Within hybrid DFT (HSE06), the point defect H$_\text{i}$ in Bi$_6$HfO$_8$(PO$_4$)$_2$ (C2) is found to have a transition level (+/-) above E$_v$ of 3.64 eV and a transition level (+/-) below E$_c$ of 0.47 eV. The point defect Sb$_\text{Se}$ in ullmannite-type BiIrSe was studied in r²SCAN with HSE06 band edges, where its acceptor level (0/-) above E$_v$ equals 0.07 eV and its acceptor level (0/-) below E$_c$ equals 1.11 eV. Within r²SCAN with HSE06 band edges, the point defect Se$_\text{P}$ in Au$_3$SnP$_7$ (P2$_1$/m) (site 4f at 0.28 0.09 0.2) is found to have a donor level (+/0) above E$_v$ of 0.46 eV and a donor level (+/0) below E$_c$ of 0.01 eV. The point defect Eu$_\text{Bi}$ in sillenite bismuth silicon oxide was studied in r²SCAN with HSE06 band edges, where its acceptor level (0/-) above E$_v$ equals 2.37 eV and its acceptor level (0/-) below E$_c$ equals 1.24 eV.